YCoGe2 (space group #63) was studied in r2SCAN, where its formation energy equals -0.61 eV per atom.

YCuGe2 (space group P21/m) was studied in r2SCAN, where its plasma frequency equals 2.52 eV, its rms Fermi velocity equals 5.73 ×10⁵ m/s, its resistivity times mean free path equals 48.0 ×10⁻¹⁶ Ω m², its lowest plasma frequency equals 2.03 eV, its highest plasma frequency equals 2.73 eV and its resistivity times mean free path along best axis equals 39.2 ×10⁻¹⁶ Ω m².

Within RPA@PBEsol, MnCo7 (space group #225) (remark: doubtful: it includes the strain energy of another functional's geometry) is found to have a formation energy of 0.00 eV per atom.

Al2Mo3N6 (space group #182) was studied in r2SCAN, where its net magnetic moment equals 0.00 μB per atom.

Holes in Ag2In2Te3S (space group C2) was studied in HSE06 + SOC, where its highest power factor over relaxation time (with a coefficient of at least 100 microvolt per K, 300 K) equals 5.2 ×10¹⁰ W/(m K² s).

Within r2SCAN+rVV10, CdBeTe2 (space group #33) is found to have a highest phonon frequency of 466 cm-1, a highest longitudinal phonon frequency at gamma of 465 cm-1, a mean phonon frequency of 186 cm-1, a Debye temperature of the mean phonon frequency of 356 K, a widest phonon gap of 235 cm-1 and a zero point energy of 34.5 meV/atom.

ScAgSn (space group #187) (keeping the ScAgGa lattice) was studied in r2SCAN, where its resistivity times mean free path, ρλ (in the basal plane) equals 16.90 10⁻¹⁶ Ω m² and its resistivity times mean free path, ρλ (along c) equals 10.28 10⁻¹⁶ Ω m².

Within r2SCAN, BaLaN4 (space group C2) is found to have an electrons per atom (filled shells, Ba 5p) of 5.9, a band centre from the Fermi level (filled shells, Ba 5p) of -13.53 eV, an electrons per atom (filled shells, La 5d) of 1.8, a band centre from the Fermi level (filled shells, La 5d) of -3.52 eV, an electrons per atom (filled shells, La 4f) of 0.3 and a band centre from the Fermi level (filled shells, La 4f) of -2.02 eV.

Co2CrTe6 (space group R3) was studied in r2SCAN, where its field gradient Vzz (Cr) equals 0.67 ×10²¹ V/m², its field gradient's asymmetry (Cr) equals 0.00, its quadrupole coupling size (Cr) equals 2.44 MHz and its highest NQR line (Cr) equals 1.22 MHz.

Within r2SCAN, NbFeRuIr (space group Pmmm) is found to have a field gradient Vzz (Nb) of 1.81 ×10²¹ V/m², a quadrupole coupling size (Nb) of 14.0 MHz, a highest NQR line (Nb) of 2.33 MHz, a field gradient Vzz (Fe) of 5.14 ×10²¹ V/m² and a field gradient's asymmetry (Fe) of 0.21.

Cs2Y2Te3Se (space group P3m1) was studied in r2SCAN+rVV10, where its electron density of states mass equals 1.2 m_e, its effective density of conduction states at 300 K equals 3.3e+19 per cm³, its distance to the next conduction band equals 0.21 eV, its hole mass equals 0.64 m_e, its hole density of states mass equals 1.6 m_e and its effective density of valence states at 300 K equals 5.1e+19 per cm³.

Within r2SCAN+rVV10, RbZnIF2 (space group #63) is found to have a hole mass (along a) of 1.1 m_e and a hole mass (along c) of 1.6 m_e.

melt-quenched amorphous SnO2-Ga2O3-SiO2 (molar ratio 67.9:19:13.1) was studied in r2SCAN with HSE06's shift (remark: a learned potential made the glass), where its calculated Tauc gap equals 2.65 eV and its refractive index at 633 nm equals 1.969.

Li2AuIn (space group #216) was studied in HSE06 + SOC, where its undoped conductivity over relaxation time (300 K) equals 1200 ×10¹⁸ per Ω m s, its undoped conductivity over relaxation time (600 K) equals 1200 ×10¹⁸ per Ω m s and its undoped conductivity over relaxation time (900 K) equals 1200 ×10¹⁸ per Ω m s.

Al(100) deposited on LaRh(010) was studied in r2SCAN+rVV10, where its work of separation equals 2.59 J/m², its shortest distance across equals 2.51 Å and its contact potential equals 1.48 eV.

Pb2NbO2(SeO3)2Cl (space group #4) was studied in r2SCAN, where its gap slope with pressure equals -25.2 meV/GPa, its calculated gap slope with log volume equals 0.84 eV, its calculated least direct gap slope with log volume equals 0.91 eV and its hydrostatic bulk modulus equals 33.2 GPa.

Within r2SCAN, PbSn(PO4)2 (space group P21/c) is found to have a mean longitudinal polar phonon of 42 meV.

Within r2SCAN, Nb3Mo5 (space group #229) is found to have a resistivity rise at 300 K of 0.38 % per K, a resistivity at 77 K of 0.50 μΩ cm, a resistivity of 8nm wire along best of three axes at 300 K of 15 μΩ cm, a current weighted mean free path at 300 K of 18 nm, a Drude lifetime at 300 K of 18 fs and an electronic thermal conductivity by Wiedemann Franz at 300 K of 160 W/(m K).

Ti2Pt2Au2InAl (space group P-4m2) was studied in MACE-MPA-0 (machine-learned potential), where its shear modulus (Hill average) equals 23.64 GPa, its Young's modulus (Hill average) equals 66.81 GPa, its elastic constant C11 equals 179.3 GPa, its elastic constant C12 equals 75.22 GPa, its elastic constant C13 equals 127.2 GPa and its elastic constant C33 equals 147.0 GPa.

Within HSE06 + SOC, conduction-band electrons in NaBeSb (space group #194) is found to have a highest power factor over relaxation time (600 K) of 74 ×10¹⁰ W/(m K² s) and a highest power factor over relaxation time (900 K) of 120 ×10¹⁰ W/(m K² s).

A magnesium monovacancy in T2-MgAl2C2 (at the allowed chemical potentials that minimize its formation energy) was studied in r2SCAN with HSE06 band edges (remark: further charges may be stable), where its formation energy with Fermi level in mid gap equals 1.85 eV.

Ca4SmO(BO3)3 (space group #8) was studied in r2SCAN, where its bulk over shear modulus equals 2.56, its longitudinal sound speed equals 6.64 km/s, its transverse sound speed equals 3.36 km/s, its mean sound speed equals 3.77 km/s, its Debye temperature equals 482 K and its minimum lattice thermal conductivity equals 1.4 W/(m K).

Mn3O2(BO3) (space group #55) was studied in r2SCAN+U, where its net magnetic moment equals 0.00 μB per atom.

Within r2SCAN, CrTiVTe4 (space group #8) is found to have a shear modulus of 27 GPa and a Young's modulus of 69 GPa.